Crystal & Symmetry & Functional & Result \\
\hline
Al$_2$Ge$_2$O$_7$ & C2/c & r2SCAN & strongest infrared line 728 cm-1; strongest infrared line's intensity 1211 km/mol; total infrared intensity 7549 km/mol; highest polar longitudinal frequency 1037 cm-1 \\
CsGaSb₄Si₂Se₁₂ & I-42d, #122 & HSE06 & calculated band gap 2.95 eV \\